DFT results

When Rb5N2I4 in P2/m, monoclinic is calculated with r2SCAN+rVV10, the magnetisation is 0.028 T.
We ran r2SCAN meta-GGA on Ti2Ag in I4/mmm, tetragonal and found that its width of hyperbolic range is 0.00 eV and its mean interband ε2 from 800 to 2500 nm is 33.
We ran r2SCAN+rVV10 on orthorhombic MnAl6 (-0.8% strain applied along the [010] axis) and found that its density of states within about 0.4 eV of the Fermi level is 0.304 states/eV per atom, its energy relative to the unstrained cell is 0.610 meV/atom and its uniaxial stress, positive in tension is -1.582 GPa.
When Ti2VPd in P4/mmm, tetragonal is calculated with r2SCAN meta-GGA, the field gradient Vzz (Ti) is 0.69 ×10²¹ V/m², the field gradient's asymmetry (Ti) is 0.59, the quadrupole coupling size (Ti) is 4.15 MHz, the highest NQR line (Ti) is 0.856 MHz, the field gradient Vzz (V) is 4.58 ×10²¹ V/m² and the field gradient's asymmetry (V) is 0.04.
When Ce3Ru2In3 in C2/m is calculated with r2SCAN meta-GGA, the magnetisation is 0.071 T and the spin polarisation at Fermi level is 16 %.
When P63/mmc Ti(0001) on P42/nmc HfO2(001) is calculated with r2SCAN+rVV10, the shortest distance across is 2.00 Å and the interface dipole is 0.795 eV.
When Co5Ni6Ir in Immm, orthorhombic is calculated with r2SCAN meta-GGA, the states at the Fermi level is 0.63 per eV per atom.
We ran r2SCAN meta-GGA on CaAgGa2Al2 in P-3m1, trigonal and found that its interband ε2 (0.5 eV) is 32, its interband ε2 (0.75 eV) is 25, its interband ε2 (1 eV) is 22, its interband ε2 (1.25 eV) is 21, its interband ε2 (1.5 eV) is 30 and its interband ε2 (2 eV) is 29.